Calculated properties

Calculations on Fm-3m Al(110) on P2/c YTaO4(010), fit 2 with r2SCAN+rVV10 yield a shortest distance across the interface of 1.85 Å and an interface dipole of 0.921 eV. With r2SCAN+rVV10, we obtain for Pnnm Ti2Se(010) on P21/c Ag2SiS3(10-1) a shortest distance across the interface of 2.31 Å and an interface dipole of -0.96 eV. With r2SCAN+rVV10, we obtain for Pm-3m MgAg(110) on Pm-3m SrTiO3(110) a shortest distance across the interface of 1.97 Å and an interface dipole of 0.27 eV. With r2SCAN+rVV10, we obtain for the TiW(110) [Fd-3m] [bcc (110)]/InSb(110) [F-43m] interface a shortest distance across the interface of 2.74 Å and an interface dipole of 0.63 eV.